Calculated properties

monoclinic VMgLiF7 (C2, no. 5) by PBE+U -> density 3.06 g cm⁻³